We ran r²SCAN+rVV10 on amorphous (SiO₂)₀.₆₈₄(Na₂O)₀.₁₃₂(P₂O₅)₀.₁₀₅(B₂O₃)₀.₀₇₉ (remark: a learned potential made the glass) and found that its compressional wave velocity is 4.98 km s⁻¹ and its vT is 2.89 km s⁻¹. We ran DFT-r2SCAN on BaIn₂Si₃O₁₀ [#11] (T = 300 K) and found that its cubic-to-harmonic force ratio in percent at classical thermal displacements is 13, its percentage contribution of four-phonon processes to the scattering of heat-carrying phonons is 7 and its percentage contribution of tunneling to thermal conductivity is 9. We ran r²SCAN+rVV10 on NbAs(001) grown on Y₅Si₃(101̄0) and found that its shortest film–substrate distance is 2.78 Å and its ΔΦ (NbAs relative to Y₅Si₃) is 1.07 eV. We ran DFT-HSE06 on MnGaIO₆ [#163] and found that its theoretical E_gap is 2.9 eV. We ran PET-MAD-S 1.6 (machine-learned potential) on V2ZnCu [P4mm] and found that its elastic constant C44 is 74.38 GPa and its ν (Hill average) is 0.328. We ran DFT-r2SCAN on Ca₂Ir₃PtGe₄ [#115] and found that its real part of the dielectric function at 633 nm is -8.9 and its ε″(633 nm) is 12. We ran r²SCAN+rVV10 on CsSrAs [#62] and found that its energy above the convex hull is 10 meV/atom, its cohesion energy is 2.94 eV per atom and its mass density is 4.44 g/cm^3. When LiAgHgBr₄ [#82] is calculated with PBEsol0, the V/N is 30 Å^3/atom. When a Brᵢ center in amorphous Zr₃₃.₃₃O₆₆.₆₇ (at.%) (site average) is calculated with DFT-r2SCAN (remark: the same calculation in HSE06 failed its lab check; a learned potential made the glass), the trap level Et − Ev (+/0) is 1.68 eV, the trap level Et − Ev (0/-) is 0.70 eV and the trap level Et − Ev (+/-) is 1.19 eV. When AsSe2 [C2/m] is calculated with r²SCAN+D3(BJ), the lowest zone-center optical phonon frequency (negative if imaginary) is -79.31 cm^-1. We ran r²SCAN+rVV10 on Ga4AlAs5 [R3m] and found that its net magnetization is 0.0 μ_B/atom. We ran DFT-r2SCAN on Ca₂Cu₃Al₅ [#72] and found that its bandwidth of hyperbolic dispersion is 0.00 eV and its average interband dielectric loss factor ε″ over the 800–2500 nm band is 32. When CaFeB4 [Cmmm] is calculated with DFT-r2SCAN, the density of states at the Fermi energy is 0.040 per eV per atom. When YZn₃As₃ [#194] is calculated with SOGGA11 (remark: doubtful: it includes the strain energy of another functional's geometry), the E_form is -0.7 eV per atom. When MgRhAuIn [#99] is calculated with DFT-r2SCAN, the free-carrier plasma energy without interband screening is 5.91 eV, the lowest bare plasma energy over all polarisations is 5.55 eV, the lowest volume plasmon energy Ep is 13.00 eV, the localized surface plasmon resonance quality factor −ε1/ε2 at 633 nm is 0.91, the solar absorptivity of the opaque material is 33 % and the fraction of daylight transmitted by a 10-nm-thick film is 39 %. When Ta3B2P [P63/mmc] is calculated with DFT-r2SCAN, the interband part of Im ε(ω) at a photon energy of 0.5 eV is 53, the interband part of Im ε(ω) at a photon energy of 0.75 eV is 44, the interband part of Im ε(ω) at a photon energy of 1 eV is 37, the interband part of Im ε(ω) at a photon energy of 1.25 eV is 30, the interband part of Im ε(ω) at a photon energy of 1.5 eV is 25 and the interband part of Im ε(ω) at a photon energy of 2 eV is 19. When LiLaAmSbO₆ [#2] is calculated with DFT-r2SCAN, the electron effective mass along [101̄] is 4.4 m_0, the effective electron mass at 21° to the [101] direction is 6.0 m_0 and the me* at 2° from b is 12 m_0. We ran r²SCAN+rVV10 shifted to the HSE06 gap on BaAg₂Te₂ [#62] and found that its theoretical E_onset − Eg is 0.05 eV, its E_onset (direct absorption, α = 10/μm) is 2.09 eV, its direct absorption coefficient at 589 nm is 11 per μm and its ideal PCE at 0.5 μm absorber thickness (direct transitions only) is 30.5 %. When CaCl₂ [#60] is calculated with DFT-r2SCAN (remark: doubtful: two programs disagree under PBEsol), the mean linear thermal expansivity at 300 K is 12.95 ppm/°C. When CaCl2 (Pnnm) is measured, the linear thermal expansion coefficient is 22.3 10⁻⁶/K (300 to 463 K). We ran DFT-HSE06 on NaCaHgSb [F-43m] and found that its theoretical E_gap is 0.7 eV. When CoRh₃O₆ [#166] is calculated with r²SCAN+U, the mass density is 7.00 g/cm^3, the energy above the convex hull of competing phases is 28 meV/atom and the density of states at the Fermi energy is 0.30 per eV per atom. When Ag₃Ni on an amorphous HfO₂ substrate is calculated with DFT-r2SCAN (remark: a learned potential made the glass), the work function of the separated electrode is 4.277 eV and the unrelaxed work of separation is 0.785 J m⁻². We ran strained cells' levels (r²SCAN, without spin-orbit coupling) on Th₃PN₃ [#160] (temperature: 600, bands: hse06, carriers: holes, doping: 19) and found that its valence-band deformation potential is 3.7 eV. When K₂TiP₂ [#72] is calculated with r²SCAN+rVV10, the modulus of rigidity is 10.8 GPa, the Young's modulus is 28.9 GPa, the Poisson's coefficient ν is 0.33, the mass density is 2.17 g/cm^3, the bulk modulus (K) is 28.3 GPa and the AU is 2.8.